Ag₂P₂TeS₅ in Cm, #8 | PET-OMat-S (machine-learned potential) | volume of the unit cell 492.1 Å³ | number of formula units Z 2
PbSrO₃ in R3̄, #148 | DFT (r2SCAN) | conventional cell volume (hexagonal axes) 477.9 Å³ | number of atoms in the cell 30 | volume per atom 15.93 Å³
Ir2Ni2Cu2AlGa5 in I4mm | DFT (PBEsol) | unit cell volume (24 atoms) 309.7 Å³ | volume per atom 12.90 Å³
HgLiAgSiS₄ in I4̄, #82 | SevenNet-l3i5 (machine-learned potential) | volume of the unit cell 354.9 Å³ | number of formula units Z 2
WTiSi₄ in Amm2, #38 | MACE-MPA-0 (machine-learned potential) (remark: doubtful: it relaxed to a cell whose proportions differ from the given one's by over 8%) | unit cell volume (12 atoms) 165.1 Å³
ZrV2Nb3 in Imm2 | DFT (PBEsol) | conventional cell volume 403.4 Å³ | number of atoms in the cell 24
Rb₃SeO₄H in P4̄3m, #215 | r2SCAN+D4 | cell volume 195.3 Å³ | number of formula units Z 1
SnGeO₄ in I4₁md, #109 | hybrid DFT (HSE06) | conventional cell volume 255.9 Å³ | number of atoms in the cell 24 | volume per atom 10.66 Å³